Computed values

Q: What does rVV10 give for C10H10Br2O2 in Cc?
A: The unit cell volume is 1038 Å³, the number of atoms in the cell is 96 and the volume per atom is 10.81 Å³.

Task: estimate the r2SCAN+U result for Mn3YbBa4O12 in R-3m.
Answer: unit cell volume (hexagonal axes) 818.4 Å³, number of formula units Z 3 and volume per atom 13.64 Å³

Q: What does r2SCAN+rVV10 give for C4H12Cl3N4O2Rh in P-1?
A: The conventional cell volume (52 atoms) is 585.0 Å³.

Task: estimate the PBEsol result for VMoC2 in P-3m1.
Answer: unit cell volume 38.77 Å³ and number of atoms in the cell 4

Q: What does HSE06 give for GaRhSr in P4/nmm?
A: The cell volume V (6 atoms) is 146.1 Å³.

Task: estimate the r2SCAN+rVV10 result for Ni3ZnS4 in Pca2_1.
Answer: conventional cell volume 1015 Å³ and number of atoms in the cell 64

Task: estimate the PBEsol result for NbTiO4 in I4_1md.
Answer: volume of the unit cell 265.1 Å³ and number of formula units Z 4

Q: What does r2SCAN give for Hf2N2Te in P6_3/mmc?
A: The cell volume V is 163.2 Å³ and the number of formula units Z is 2.

Task: estimate the r2SCAN+D3(BJ)-ATM result for SnPdAu2 in R3m.
Answer: unit cell volume (hexagonal axes) 238.0 Å³ and number of atoms in the cell 12

Q: What does r2SCAN+rVV10 give for ordered Zr0.25Ti0.75O2 in C222?
A: The unit cell volume (24 atoms) is 289.2 Å³.

Task: estimate the PBEsol result for SnSiGe8C2 in Cm.
Answer: cell volume 468.9 Å³, number of formula units Z 2 and volume per atom 19.54 Å³

Q: What does PBE give for Mn6VMg6 in C222?
A: The unit cell volume is 439.4 Å³, the number of atoms in the cell is 26 and the volume per atom is 16.90 Å³.

Task: estimate the r2SCAN+SOC result for PtMgLaGe2 in I-4m2.
Answer: volume of the conventional unit cell (10 atoms) 200.1 Å³ and volume per atom 20.01 Å³

Task: estimate the PBEsol result for PbSr in Cmcm.
Answer: cell volume V (8 atoms) 283.2 Å³

Q: What does PBEsol give for V3Cr5 in Im-3m?
A: The conventional cell volume is 187.2 Å³ and the number of atoms in the cell is 16.

Task: estimate the r2SCAN result for GaEuBS4 in Ama2.
Answer: conventional cell volume 588.8 Å³ and number of formula units Z 4

Task: estimate the SG4 result for ordered AgBr0.75I0.25 in Pm-3m.
Answer: unit cell volume 190.8 Å³, number of atoms in the cell 8 and volume per atom 23.85 Å³

Q: What does PBEsol give for V2BiTaLi4O12 in R3?
A: The cell volume V (hexagonal axes) is 607.5 Å³ and the number of atoms in the cell is 60.

Task: estimate the PET-OMat-S (machine-learned potential) result for AgNd2LiSb4 in P-4m2.
Answer: unit cell volume (Z = 1) 206.2 Å³ and volume per atom 25.78 Å³

Task: estimate the CHGNet 0.3.0 (machine-learned potential) result for Mg7Li in P-6m2.
Answer: volume of the unit cell 180.1 Å³ and number of formula units Z 1

Q: What does r2SCAN give for Ga8Mo3Pa3 in Immm?
A: The unit cell volume is 512.4 Å³ and the number of formula units Z is 2.

Task: estimate the r2SCAN result for GaRh6Mo in P4/mmm.
Answer: volume of the conventional unit cell (8 atoms) 111.1 Å³

Task: estimate the MACE-MPA-0 (machine-learned potential) result for InGaSc2O6 in Cm.
Answer: cell volume (20 atoms) 261.6 Å³ and volume per atom 13.08 Å³

Q: What does r2SCAN give for GaInAg2Te2Se2 in C2?
A: The unit cell volume is 469.3 Å³ and the number of formula units Z is 2.

Q: What does LDA give for ZrGeO4 in R-3m?
A: The unit-cell volume (hexagonal axes, Z = 3) is 179.4 Å³ and the volume per atom is 9.966 Å³.

Q: What does HSE06+D3 give for BiSrS2F in P4/nmm?
A: The cell volume (10 atoms) is 218.6 Å³.

Task: estimate the LDA result for PbSnCu4S4Se2 in Cm.
Answer: unit cell volume (Z = 2) 487.5 Å³

Task: estimate the r2SCAN result for Al8YLa3 in P3m1.
Answer: unit cell volume 263.5 Å³ and number of atoms in the cell 12

Q: What does HSE06 give for Sn2CuMgSb4 in I-4?
A: The cell volume (Z = 6) is 1540 Å³ and the volume per atom is 32.07 Å³.

Q: What does r2SCAN give for Al7BN8 in Cm?
A: The volume of the conventional unit cell (32 atoms) is 313.9 Å³.

Task: estimate the PBEsol+D3 result for boron nitride (BN) in F-43m.
Answer: volume of the conventional unit cell (Z = 4) 46.94 Å³

Task: estimate the PBE result for Si4Ge3C in P-43m.
Answer: cell volume V 148.8 Å³ and number of atoms in the cell 8